Computed values

Within r2SCAN, Ho2Ni12P7 [P-6] is found to have an absorption cross section per unit volume of a small sphere in water from 400 to 700 nm of 18 μm²/μm³ and an absorption cross section per unit volume of a small sphere in water from 700 to 1350 nm of 6.3 μm²/μm³.
Hf4C2SbAs [#187] was studied in r2SCAN, where its absorption cross section per unit volume of a small sphere in water from 400 to 700 nm equals 18 μm²/μm³ and its absorption cross section per unit volume of a small sphere in water from 700 to 1350 nm equals 5.3 μm²/μm³.
Within r2SCAN+rVV10, Y8GeSb4Se3 [#166] is found to have an absorption cross section per unit volume of a small sphere in water from 400 to 700 nm of 13 μm²/μm³ and an absorption cross section per unit volume of a small sphere in water from 700 to 1350 nm of 7.8 μm²/μm³.
cattierite (cobalt disulfide) was studied in r2SCAN, where its absorption cross section per unit volume of a small sphere in water from 400 to 700 nm equals 8.7 μm²/μm³ and its absorption cross section per unit volume of a small sphere in water from 700 to 1350 nm equals 9.8 μm²/μm³.
TaS2 [R-3m] was studied in r2SCAN+rVV10, where its absorption cross section per unit volume of a small sphere in water from 400 to 700 nm equals 27 μm²/μm³ and its absorption cross section per unit volume of a small sphere in water from 700 to 1350 nm equals 7.3 μm²/μm³.
Within r2SCAN, SrScCu2 [P4/mmm] is found to have an absorption cross section per unit volume of a small sphere in water from 400 to 700 nm of 26 μm²/μm³ and an absorption cross section per unit volume of a small sphere in water from 700 to 1350 nm of 10 μm²/μm³.
Nb8W2Mo [#12] was studied in r2SCAN, where its absorption cross section per unit volume of a small sphere in water from 400 to 700 nm equals 12 μm²/μm³ and its absorption cross section per unit volume of a small sphere in water from 700 to 1350 nm equals 4.1 μm²/μm³.